Calculated properties

DFT (PBEsol) predicts that NiFe2TiO6 (R3) has a bulk modulus of 217 GPa.
r2SCAN meta-GGA predicts that orthorhombic Ta₃NiB₃ (Cmcm) has a bulk modulus of 293 GPa.
DFT (PBEsol) gives monoclinic Sc₆HfZrO₂ (Cm) a bulk modulus of 93 GPa.
r2SCAN+rVV10 predicts that K3GaSe3 (P21/c) has a bulk modulus of 20 GPa.
r2SCAN+rVV10 gives monoclinic NiAsTe₄ (P2/m) a bulk modulus of 38 GPa.
r2SCAN meta-GGA predicts that tetragonal BaSr₂F₆ (I4/mmm) has a bulk modulus of 69 GPa.
r2SCAN meta-GGA predicts that cubic NdPd₃S₄ (Pm3̄n) has a bulk modulus of 112 GPa.
r2SCAN meta-GGA predicts that tetragonal Rh₅AuGa₄ (P4/mmm) has a bulk modulus of 204 GPa.